Calculated properties

Q: What does r2SCAN give for orthorhombic LaCuO3 [Ama2]?
A: The elastic constant (C11) is 293 GPa, the elastic constant (C12) is 78.2 GPa, the elastic constant (C13) is 91.3 GPa, the elastic constant (C22) is 205 GPa, the elastic constant (C23) is 85.7 GPa and the elastic constant (C33) is 159 GPa.

Q: What does r2SCAN give for Sr2Ga7Ge [P-4m2]?
A: The elastic constant (C11) is 75.4 GPa, the elastic constant (C12) is 60.2 GPa, the elastic constant (C13) is 34.9 GPa, the elastic constant (C33) is 114 GPa, the elastic constant (C44) is 43.9 GPa and the elastic constant (C66) is 28.6 GPa.

Q: What does r2SCAN give for triclinic Ag2TaV2S6 [P-1]?
A: The elastic constant (C45) is 2.2 GPa, the elastic constant (C46) is 0.9 GPa and the elastic constant (C56) is -0.4 GPa.

Task: estimate the r2SCAN result for trigonal Cs3KCd2F9 [P-3m1].
Answer: elastic constant (C11) 68.1 GPa, elastic constant (C12) 30.4 GPa, elastic constant (C13) 33.8 GPa, elastic constant (C33) 62.6 GPa, elastic constant (C44) 23.2 GPa and elastic constant (C14) -5.5 GPa

Task: estimate the r2SCAN+rVV10 result for triclinic C22H24N2NiO8 [P-1].
Answer: elastic constant (C11) 51.6 GPa, elastic constant (C12) 20.6 GPa, elastic constant (C13) 41.1 GPa, elastic constant (C22) 27.6 GPa, elastic constant (C23) 19.9 GPa and elastic constant (C33) 79.8 GPa

Task: estimate the r2SCAN result for orthorhombic MnFe [Imma].
Answer: elastic constant (C11) 251 GPa, elastic constant (C12) 22.1 GPa, elastic constant (C13) 111 GPa, elastic constant (C22) 241 GPa, elastic constant (C23) 79.9 GPa and elastic constant (C33) 134 GPa

Task: estimate the r2SCAN+U result for SrMo3(BO3)4 [P1].
Answer: elastic constant (C11) 331 GPa, elastic constant (C12) 116 GPa, elastic constant (C13) 102 GPa, elastic constant (C22) 302 GPa, elastic constant (C23) 111 GPa and elastic constant (C33) 268 GPa

Task: estimate the r2SCAN+rVV10 result for triclinic ordered SnSe0.5S1.5 [P-1].
Answer: elastic constant (C44) 44.9 GPa, elastic constant (C55) 14.9 GPa, elastic constant (C66) 15.9 GPa, elastic constant (C14) -1.8 GPa, elastic constant (C15) -1.7 GPa and elastic constant (C16) 1.8 GPa

Q: What does r2SCAN give for orthorhombic Pd2IrO6 [Pnnm]?
A: The elastic constant (C11) is 255 GPa, the elastic constant (C12) is 184 GPa, the elastic constant (C13) is 137 GPa, the elastic constant (C22) is 277 GPa, the elastic constant (C23) is 153 GPa and the elastic constant (C33) is 389 GPa.

Task: estimate the r2SCAN result for orthorhombic LaSc2S4 [Cmcm].
Answer: elastic constant (C11) 158 GPa, elastic constant (C12) 61.4 GPa, elastic constant (C13) 50.8 GPa, elastic constant (C22) 125 GPa, elastic constant (C23) 59.2 GPa and elastic constant (C33) 135 GPa

Task: estimate the r2SCAN result for KYb(BH4)4 [C2/c].
Answer: elastic constant (C44) 2.7 GPa, elastic constant (C55) 4.5 GPa, elastic constant (C66) 1.9 GPa, elastic constant (C15) -1.0 GPa, elastic constant (C25) -0.4 GPa and elastic constant (C35) 0.0 GPa

Task: estimate the r2SCAN+rVV10 and r2SCAN result for orthorhombic AgAlTe2 [Pmn21].
Answer: elastic constant (C11) 64.4 GPa, elastic constant (C12) 27.8 GPa, elastic constant (C13) 37.9 GPa, elastic constant (C22) 71.1 GPa, elastic constant (C23) 39.4 GPa and elastic constant (C33) 57.9 GPa

Task: estimate the r2SCAN result for orthorhombic BaPd5Al2 [Immm].
Answer: elastic constant (C44) 30.5 GPa, elastic constant (C55) 59.1 GPa and elastic constant (C66) 36.7 GPa

Task: estimate the r2SCAN result for monoclinic Zr2ZnSi2 [C2/m].
Answer: elastic constant (C44) 109 GPa, elastic constant (C55) 79.0 GPa, elastic constant (C66) 95.3 GPa, elastic constant (C15) -2.5 GPa, elastic constant (C25) 2.2 GPa and elastic constant (C35) -8.5 GPa

Q: What does r2SCAN give for monoclinic SrAuTeO6 [C2]?
A: The elastic constant (C44) is 39.1 GPa, the elastic constant (C55) is 40.6 GPa, the elastic constant (C66) is 40.0 GPa, the elastic constant (C15) is 11.0 GPa, the elastic constant (C25) is -14.7 GPa and the elastic constant (C35) is 0.7 GPa.

Q: What does r2SCAN give for trigonal Li14P2O3N6 [P-3]?
A: The elastic constant (C15) is -8.5 GPa.

Q: What does r2SCAN give for rhombohedral Fe3S8 [R-3]?
A: The elastic constant (C11) is 217 GPa, the elastic constant (C12) is 48.9 GPa, the elastic constant (C13) is 54.2 GPa, the elastic constant (C33) is 211 GPa, the elastic constant (C44) is 106 GPa and the elastic constant (C14) is 19.8 GPa.

Task: estimate the r2SCAN+rVV10 result for orthorhombic Ba2TiS4 [Pnma].
Answer: elastic constant (C11) 90.4 GPa, elastic constant (C12) 31.6 GPa, elastic constant (C13) 31.0 GPa, elastic constant (C22) 64.8 GPa, elastic constant (C23) 16.1 GPa and elastic constant (C33) 53.8 GPa

Task: estimate the r2SCAN result for tetragonal CrRh8 [I4/mmm].
Answer: elastic constant (C11) 479 GPa, elastic constant (C12) 98.4 GPa, elastic constant (C13) 178 GPa, elastic constant (C33) 395 GPa, elastic constant (C44) 190 GPa and elastic constant (C66) 113 GPa

Task: estimate the r2SCAN result for monoclinic CsC2AsH6Se2 [C2/c] (remark: elastically unstable).
Answer: elastic constant (C11) 18.0 GPa, elastic constant (C12) 11.2 GPa, elastic constant (C13) 3.5 GPa, elastic constant (C22) 15.8 GPa, elastic constant (C23) 4.5 GPa and elastic constant (C33) 14.8 GPa

Q: What does r2SCAN+rVV10 give for C2H2KN9 [P21/c]?
A: The elastic constant (C44) is 7.6 GPa, the elastic constant (C55) is 2.8 GPa, the elastic constant (C66) is 6.2 GPa, the elastic constant (C15) is -2.4 GPa, the elastic constant (C25) is 0.3 GPa and the elastic constant (C35) is 2.4 GPa.

Task: estimate the r2SCAN result for monoclinic Ti4Ni2In5 [P2/m].
Answer: elastic constant (C44) 66.0 GPa, elastic constant (C55) 57.8 GPa, elastic constant (C66) 72.7 GPa, elastic constant (C15) -12.2 GPa, elastic constant (C25) 2.2 GPa and elastic constant (C35) 5.5 GPa

Task: estimate the r2SCAN+rVV10 result for monoclinic ZrTeSeS [P21/m].
Answer: elastic constant (C44) 19.0 GPa, elastic constant (C55) 12.0 GPa, elastic constant (C66) 25.2 GPa, elastic constant (C15) 4.5 GPa and elastic constant (C35) -3.4 GPa

Task: estimate the r2SCAN result for orthorhombic Y2Au [Pnma].
Answer: elastic constant (C11) 87.0 GPa, elastic constant (C12) 43.8 GPa, elastic constant (C13) 56.0 GPa, elastic constant (C22) 107 GPa, elastic constant (C23) 50.6 GPa and elastic constant (C33) 112 GPa